{"compound": "YNi2GaSi", "space_group": "P4/nmm", "method": "r2SCAN", "unit-cell volume (10 atoms) [Å³]": 152.8}
{"compound": "monoclinic ZrNb2AsTe3", "space_group": "P2_1/m, #11", "method": "r2SCAN+rVV10", "cell volume [Å³]": 359.2, "number of formula units Z": 2, "volume per atom [Å³]": 25.66}
{"compound": "luzonite-type InGa3P4", "space_group": "P-43m, #215", "method": "PET-OMat-S (machine-learned potential)", "volume of the unit cell [Å³]": 177.7, "number of formula units Z": 1}
{"compound": "Pd8AuGe2", "space_group": "C2/m", "method": "MACE-MPA-0 (machine-learned potential)", "unit cell volume [Å³]": 345.6, "number of atoms in the cell": 22}
{"compound": "BaMg2P2", "space_group": "P-3m1", "method": "PBEsol", "unit cell volume (5 atoms) [Å³]": 123.1}
{"compound": "rhombohedral ordered Sn0.125Ge0.625Si0.25", "space_group": "R3m, #160", "method": "GFN1-xTB (tight binding)", "cell volume V (hexagonal axes, 24 atoms) [Å³]": 591.2}
{"compound": "cubic CsSnCl3", "space_group": "Pm-3m, #221", "method": "PET-OMat-S (machine-learned potential)", "volume of the conventional unit cell (Z = 1) [Å³]": 179.0, "volume per atom [Å³]": 35.79}
{"compound": "monoclinic NaBa8Cu3(AsO4)7(SO4)", "space_group": "Pm, #6", "method": "r2SCAN+U", "unit cell volume [Å³]": 901.7, "number of formula units Z": 1, "volume per atom [Å³]": 17.34}
{"compound": "cubic Li2TaNbO6", "space_group": "Fm-3m, #225", "method": "revTPSS", "unit cell volume (40 atoms) [Å³]": 500.5, "volume per atom [Å³]": 12.51}
{"compound": "monoclinic HfZrTa2Nb2", "space_group": "Cm, #8", "method": "PBEsol", "unit cell volume [Å³]": 225.5, "number of formula units Z": 2, "volume per atom [Å³]": 18.79}
{"compound": "orthorhombic MgHf2N3", "space_group": "Immm, #71", "method": "r2SCAN", "unit cell volume [Å³]": 134.6, "number of formula units Z": 2}
{"compound": "triclinic Sb(BO3)(TeO3)", "space_group": "P-1, #2", "method": "r2SCAN+rVV10", "cell volume V (Z = 2) [Å³]": 231.5}
{"compound": "SrCaTi2O6", "space_group": "I-42m", "method": "optB88-vdW", "unit cell volume [Å³]": 235.6, "number of atoms in the cell": 20, "volume per atom [Å³]": 11.78}
{"compound": "monoclinic HBO2", "space_group": "Cc, #9", "method": "r2SCAN", "unit cell volume [Å³]": 110.2, "number of atoms in the cell": 16}
{"compound": "orthorhombic Na2MgSiO4", "space_group": "C222_1, #20", "method": "MACE-MPA-0 (machine-learned potential)", "cell volume (32 atoms) [Å³]": 429.4}
{"compound": "tetragonal InPaO4", "space_group": "I4_1/a, #88", "method": "r2SCAN", "unit cell volume (24 atoms) [Å³]": 307.9}
{"compound": "CaMg2Cd2", "space_group": "I4/mmm", "method": "PET-OMat-S (machine-learned potential)", "unit cell volume (Z = 2) [Å³]": 261.2, "volume per atom [Å³]": 26.12}
{"compound": "tetragonal Mg2CoPtCu4", "space_group": "I4/mmm, #139", "method": "PBEsol", "remark": "not the ground state", "volume of the conventional unit cell [Å³]": 206.7, "number of atoms in the cell": 16, "volume per atom [Å³]": 12.92}
{"compound": "tetragonal Hf4Ta3MoNb4", "space_group": "I4mm, #107", "method": "r2SCAN", "unit cell volume [Å³]": 459.3, "number of formula units Z": 2}
{"compound": "rhombohedral SrZnGe2O6", "space_group": "R-3, #148", "method": "WC", "unit cell volume (hexagonal axes) [Å³]": 404.2, "number of atoms in the cell": 30}
{"compound": "rutile GeO2", "space_group": "P42/mnm", "method": "SevenNet-l3i5+D3(BJ) (machine-learned potential)", "cell volume (6 atoms) [Å³]": 57.40}
{"compound": "orthorhombic VWAuPt", "space_group": "Pmmm, #47", "method": "revTPSS", "cell volume (4 atoms) [Å³]": 59.42}
{"compound": "gamma-Si3N4", "space_group": "Fd-3m, #227", "method": "WC", "cell volume [Å³]": 469.2, "number of formula units Z": 8}
{"compound": "monoclinic Mg4Ag5AuInHg", "space_group": "P2/m, #10", "method": "PET-MAD-S 1.6 (machine-learned potential)", "unit cell volume (12 atoms) [Å³]": 219.6}
{"compound": "Ca2SSe", "space_group": "P4/mmm", "method": "PBEsol", "unit cell volume [Å³]": 95.28, "number of atoms in the cell": 4}
{"compound": "MgMn4Sn", "space_group": "F-43m", "method": "MACE-MPA-0 (machine-learned potential)", "cell volume V (Z = 4) [Å³]": 345.8}
{"compound": "orthorhombic BaYFe2O5", "space_group": "Pmma, #51", "method": "r2SCAN", "unit cell volume [Å³]": 229.7, "number of atoms in the cell": 18, "volume per atom [Å³]": 12.76}
{"compound": "tetragonal Mg3Co4GaSnGe3", "space_group": "P4/nmm, #129", "method": "r2SCAN", "unit cell volume (24 atoms) [Å³]": 379.2}
{"compound": "CdAs4", "space_group": "P41212", "method": "r2SCAN+rVV10", "conventional cell volume (Z = 4) [Å³]": 482.6, "volume per atom [Å³]": 24.13}
{"compound": "Li2PtAu", "space_group": "I4/mmm", "method": "PBEsol", "unit cell volume [Å³]": 110.5, "number of atoms in the cell": 8, "volume per atom [Å³]": 13.81}
{"compound": "tetragonal Mn2AuAl", "space_group": "P4/mmm, #123", "method": "PET-OMat-S (machine-learned potential)", "unit cell volume [Å³]": 60.15, "number of formula units Z": 1}
{"compound": "cubic Pt6Cu2B", "space_group": "Fm-3m, #225", "method": "r2SCAN", "volume of the conventional unit cell [Å³]": 506.2, "number of formula units Z": 4}